Computed values

| Formula | Space group | Case | Method | net moment change per monovacancy (ΔM_vac) [μB] |
|---|---|---|---|---|
| palmierite-type strontium orthovanadate | - | neutral vanadium-site vacancy (v_V) | DFT (r2SCAN) | 1 |
| LaMgPd | P-62m, #189 | neutral La-site vacancy (V_La) | DFT (r2SCAN) | 0.00 |
| SrPb3S4 | R-3m, #166 | neutral S-site vacancy (V_S) | HSE06+D3 | 0.00 |
| AgAlGeSe4 | I-4, #82 | neutral Ag-site vacancy (V_Ag) | DFT (r2SCAN) | 0.00 |
| Li5TaO5 | C2/m, #12 | neutral O-site vacancy (V_O) | DFT (r2SCAN) | 0.00 |
| NaAcTe2 | R-3m | neutral Te vacancy | r2SCAN+rVV10 | 0.00 |
| K3BiS3 | P213 | neutral S vacancy | r2SCAN+rVV10 | 0.00 |
| MgHgTe2 | I-42d, #122 | neutral Hg-site vacancy (V_Hg) | DFT (r2SCAN) | 0.00 |